Formula  Space group  Functional  Remark  Magnetic moment per formula unit [μB]
FeMgCuO3  P21/c, #14  r2SCAN+U  -  0.00
TiW2Co  Imm2  HSE06 hybrid DFT  another spin order may be lower  1.67
Co2NaF6  C2, #5  r2SCAN+U  the magnetic order is undecided  0.00
Cs3CrO8  I-42m  BLYP  another spin order may be lower  1.00
GaPt3Ni  Cmcm, #63  r2SCAN meta-GGA  -  1.21
CuNi5  P4/mmm, #123  DFT (PBEsol)  -  2.65
Li8Sr2Al2Sb2Se5  R-3m  r2SCAN meta-GGA  -  0.00
W2HfCaN6  C2/c, #15  HSE06 hybrid DFT  -  0.00
In4AsP3  I-42m  r2SCAN+rVV10  -  0.00
Ti2GeSi3  Pmmn, #59  r2SCAN meta-GGA  -  0.00
CdAu2Ba2Cs  P4/mmm, #123  DFT (PBE)  -  0.00
GaAlNi2Na4F14  C2/m, #12  optB88-vdW  not the ground state  4.00
TiBaN2  P4/nmm, #129  r2SCAN meta-GGA  -  0.00
Ca3Si4  P-3m1  r2SCAN meta-GGA  -  0.00
Ca3PCl3 perovskite  -  r2SCAN+rVV10  -  0.00
In16Cd7HgBr32  C2/m, #12  HSEsol  -  0.00
BaLa2O4  Pnma  r2SCAN meta-GGA  -  0.00
V7CrB8P4  P-6m2  r2SCAN+rVV10  -  0.00
MoCa3O6  P21/c, #14  r2SCAN meta-GGA  -  0.00
Pt5Ni2O12  P2/m, #10  r2SCAN+U  -  0.00
Si2CN4  Aea2, #41  r2SCAN meta-GGA  -  0.00
Na2NiC2  P-3m1  r2SCAN+rVV10  -  0.00
CeOBiS2  P4/nmm  r2SCAN meta-GGA  -  0.76
LiFeO2 (lithium iron(III) oxide)  Pna21, #33  r2SCAN+U  -  0.00
Co2MnSn  Fm-3m  r2SCAN meta-GGA  -  5.2
Sn3Zr3Sc2B  P63/mcm, #193  r2SCAN meta-GGA  the magnetic order is undecided  0.00
Fe2Pt5Ni  I4/mmm, #139  DFT (PBEsol)  another spin order may be lower  8.93
PdYAs  P63mc, #186  r2SCAN meta-GGA  -  0.00
AgCrHfS4  P2/m  DFT-LDA  doubtful: the k-mesh, or the interpolation on it, may be too coarse; other calculations of this phase find no net moment  2.96
Mg5Se3S2  Cmc21  r2SCAN+rVV10  -  0.00
ZnAl2S4 (zinc thioaluminate)  Fd-3m, #227  HSE06 hybrid DFT  -  0.00
Zn3Pt4Mn  Pmmm, #47  r2SCAN meta-GGA  another spin order may be lower  4.61